r2SCAN+U run on MnTi2O5 (C2/c) finished: average QTAIM charge of Mn = 1.59 e, average QTAIM charge of Ti = 2.37 e, average QTAIM charge of O = -1.26 e
DFT-r2SCAN run on TaV2Ru (F-43m) finished: average QTAIM charge of Ta = 0.58 e, average QTAIM charge of V = 0.59 e, average QTAIM charge of Ru = -1.77 e
DFT-r2SCAN run on IrF4 (Fdd2) finished: average QTAIM charge of Ir = 2.17 e, average QTAIM charge of F = -0.54 e
DFT-r2SCAN run on Cu6SnWSe8 (F-43m) finished: average QTAIM charge of Cu = 0.41 e, average QTAIM charge of Sn = 1.23 e, average QTAIM charge of W = 1.25 e, average QTAIM charge of Se = -0.62 e